| Formula | Symmetry | Functional | Cell volume V [Å³] | Number of formula units Z | Volume per atom [Å³] |
|---|---|---|---|---|---|
| cubic Pd3Ga | Pm-3m | HSE | 58.97 | 1 | 14.74 |